First-principles data

compound  space group  theory  remark  total spin moment per formula unit [μB]
RbHoCdSe3  Cmcm, orthorhombic  r2SCAN+rVV10  4f moments left out  0.00
CaLaMnMoO6  Pc  r2SCAN+U  -  0.00
Rb2GdScS4  P-3m1, trigonal  r2SCAN+rVV10  -  0.00
Tc3Al2Si4  C2, monoclinic  r²SCAN  -  0.00
IrPSe  P2_13, cubic  r2SCAN+rVV10  -  0.00
Co2Ge  P4/nmm, tetragonal  r²SCAN  -  2.47
Mn3V2O8  C2/m, monoclinic  r2SCAN+U  -  15.00
FeAlSi  P4mm, tetragonal  r²SCAN  -  0.00